formula	space group	method	result
LiNbFeSn	F-43m	HLE16	electron effective mass m* 0.36 m₀
SrNiP	Cmce	r²SCAN	C$_{44}$ 83.9 GPa; C$_{55}$ 20.1 GPa; C$_{66}$ 18.1 GPa
ZrNbGe	I4/mmm	r²SCAN	avg. Im ε$_{inter}$ for λ from 800 to 2500 nm 33
LiTa$_2$H$_6$	C2/m	r²SCAN	real part of the relative permittivity at 633 nm 8.2; imaginary part of the dielectric constant at a wavelength of 633 nm 13